Nb2MoN3 in Cmcm by LDA => unit cell volume (Z = 4) 241.3 Å³
CsNO2 in Imm2 by SevenNet-0 (machine-learned potential) => volume of the conventional unit cell (Z = 2) 208.9 Å³
Ge in I4/mmm by PBEsol => volume of the conventional unit cell (8 atoms) 193.3 Å³
Mn2AlSb in P21 by PBE => unit cell volume 121.9 Å³, number of formula units Z 2, volume per atom 15.23 Å³